Simulation summary

| formula | space group | functional | energy above hull [meV/atom] | cohesive energy [eV/atom] | density [g/cm³] | formation energy with spin-orbit coupling [eV/atom] | experiment |
|---|---|---|---|---|---|---|---|
| TeF₄ | #19 | r2SCAN+rVV10 | 24 | 3.46 | 4.46 | -2.233 | TeF4 (orthorhombic, P212121): density = 4.21 g/cm³ (single crystal, from lattice constants, X-ray diffraction) |